{"formula": "ZrCoBi", "sg": "F-43m", "xc": "r2SCAN+rVV10", "shear modulus μ [GPa]": 72, "modulus of elasticity [GPa]": 184}
{"formula": "chalcopyrite zinc tin arsenide", "xc": "DFT (r2SCAN)", "shear modulus μ [GPa]": 36, "modulus of elasticity [GPa]": 90, "expt.": "Young's modulus 97.7 GPa"}
{"formula": "Pd21Ge8", "sg": "I41/a", "xc": "DFT (r2SCAN)", "shear modulus μ [GPa]": 33.4, "modulus of elasticity [GPa]": 93.9, "Poisson's ratio": 0.41, "density [g/cm^3]": 10.8, "incompressibility K [GPa]": 168, "universal anisotropy index (5G_V/G_R + K_V/K_R − 6)": 1.6, "expt.": "density 10.92 g/cm³ (Pt8Al21 type)"}
{"formula": "Ca7Cu16MoS16", "sg": "C2/m", "xc": "DFT (r2SCAN)", "shear modulus μ [GPa]": 36, "modulus of elasticity [GPa]": 94}
{"formula": "C12H12Cu2O4S4", "sg": "P21/c", "xc": "r2SCAN+rVV10", "shear modulus μ [GPa]": 11.8, "modulus of elasticity [GPa]": 29.4, "Poisson's ratio": 0.24, "density [g/cm^3]": 2.02, "incompressibility K [GPa]": 17.0, "universal anisotropy index (5G_V/G_R + K_V/K_R − 6)": 4.9}
{"formula": "Rh3Ga5", "sg": "P-1", "xc": "DFT (r2SCAN)", "shear modulus μ [GPa]": 62.5, "modulus of elasticity [GPa]": 165, "Poisson's ratio": 0.32, "density [g/cm^3]": 9.12, "incompressibility K [GPa]": 152, "universal anisotropy index (5G_V/G_R + K_V/K_R − 6)": 0.39}
{"formula": "Ba3Rh(CN)3", "sg": "P63/m", "xc": "DFT (r2SCAN)", "shear modulus μ [GPa]": 22, "modulus of elasticity [GPa]": 57}
{"formula": "Y5Bi4S", "sg": "I4/m", "xc": "r2SCAN+rVV10", "shear modulus μ [GPa]": 40.3, "modulus of elasticity [GPa]": 100, "Poisson's ratio": 0.24, "density [g/cm^3]": 7.48, "incompressibility K [GPa]": 65.2, "universal anisotropy index (5G_V/G_R + K_V/K_R − 6)": 1.1}
{"formula": "ordered BaFe2As0.5P1.5", "sg": "Amm2", "xc": "DFT (r2SCAN)", "shear modulus μ [GPa]": 42.7, "modulus of elasticity [GPa]": 105, "Poisson's ratio": 0.22, "density [g/cm^3]": 5.56, "incompressibility K [GPa]": 62.7, "universal anisotropy index (5G_V/G_R + K_V/K_R − 6)": 0.25}
{"formula": "Nb3Mo2", "sg": "I4/mmm", "xc": "DFT (r2SCAN)", "shear modulus μ [GPa]": 63, "modulus of elasticity [GPa]": 172}
{"formula": "La4Bi2TeSe", "sg": "P2/m", "xc": "r2SCAN+rVV10", "shear modulus μ [GPa]": 32.1, "modulus of elasticity [GPa]": 81.7, "Poisson's ratio": 0.27, "density [g/cm^3]": 7.28, "incompressibility K [GPa]": 59.3, "universal anisotropy index (5G_V/G_R + K_V/K_R − 6)": 2.2}
{"formula": "LaMg4In2", "sg": "Pnnm", "xc": "DFT (r2SCAN)", "shear modulus μ [GPa]": 30, "modulus of elasticity [GPa]": 74}
{"formula": "CaTiF5", "sg": "C2/c", "xc": "r2SCAN+U", "shear modulus μ [GPa]": 30.8, "modulus of elasticity [GPa]": 81.7, "Poisson's ratio": 0.32, "density [g/cm^3]": 2.90, "incompressibility K [GPa]": 77.3, "universal anisotropy index (5G_V/G_R + K_V/K_R − 6)": 5.1}
{"formula": "Ca2Cu3Ga6", "sg": "P-62m", "xc": "DFT (r2SCAN)", "shear modulus μ [GPa]": 37, "modulus of elasticity [GPa]": 94}
{"formula": "α-zinc metaphosphate", "xc": "DFT (r2SCAN)", "shear modulus μ [GPa]": 45.4, "modulus of elasticity [GPa]": 116, "Poisson's ratio": 0.28, "density [g/cm^3]": 3.63, "incompressibility K [GPa]": 83.9, "universal anisotropy index (5G_V/G_R + K_V/K_R − 6)": 0.81, "expt.": "ZnP2O6 (amorphous): density 2.88 g/cm³ (melt-quenched glass)"}
{"formula": "Sc5Pt4Cu", "sg": "P4/mmm", "xc": "DFT (r2SCAN)", "shear modulus μ [GPa]": 46.1, "modulus of elasticity [GPa]": 124, "Poisson's ratio": 0.35, "density [g/cm^3]": 10.1, "incompressibility K [GPa]": 137, "universal anisotropy index (5G_V/G_R + K_V/K_R − 6)": 0.22}
{"formula": "ZrZnGe2", "sg": "P4/nmm", "xc": "DFT (r2SCAN)", "shear modulus μ [GPa]": 71.5, "modulus of elasticity [GPa]": 177, "Poisson's ratio": 0.24, "density [g/cm^3]": 7.28, "incompressibility K [GPa]": 110, "universal anisotropy index (5G_V/G_R + K_V/K_R − 6)": 0.30}
{"formula": "Sc3Ni4Zn", "sg": "R-3m", "xc": "DFT (r2SCAN)", "shear modulus μ [GPa]": 37.6, "modulus of elasticity [GPa]": 102, "Poisson's ratio": 0.36, "density [g/cm^3]": 6.23, "incompressibility K [GPa]": 124, "universal anisotropy index (5G_V/G_R + K_V/K_R − 6)": 0.52}
{"formula": "Ta2ZnGa2Al3", "sg": "P-4m2", "xc": "DFT (r2SCAN)", "shear modulus μ [GPa]": 105, "modulus of elasticity [GPa]": 252}
{"formula": "Ti3Ru", "sg": "Immm", "xc": "DFT (r2SCAN)", "shear modulus μ [GPa]": 81, "modulus of elasticity [GPa]": 207}
{"formula": "C12H8CdN8S2", "sg": "P-1", "xc": "r2SCAN+rVV10", "shear modulus μ [GPa]": 9.5, "modulus of elasticity [GPa]": 24.0, "Poisson's ratio": 0.27, "density [g/cm^3]": 2.05, "incompressibility K [GPa]": 13.9, "universal anisotropy index (5G_V/G_R + K_V/K_R − 6)": 5.4}
{"formula": "RhSbSe", "sg": "P213", "xc": "DFT (r2SCAN)", "shear modulus μ [GPa]": 75, "modulus of elasticity [GPa]": 187}
{"formula": "cubic perovskite RbUO3", "xc": "r2SCAN+U", "shear modulus μ [GPa]": 75}
{"formula": "KSb2F7", "sg": "P21/c", "xc": "r2SCAN+rVV10", "shear modulus μ [GPa]": 11.2, "modulus of elasticity [GPa]": 29.6, "Poisson's ratio": 0.32, "density [g/cm^3]": 4.34, "incompressibility K [GPa]": 26.3, "universal anisotropy index (5G_V/G_R + K_V/K_R − 6)": 1.4}